When FeAsS (P21/c) (at 300 K) is calculated with r²SCAN, the ω at 50% κph accumulation is 106 cm-1 and the ω at 90% κph accumulation is 192 cm-1.

We ran r²SCAN on NbVCr4 (F-43m) and found that its average volume per atom is 13.0 Å^3/atom.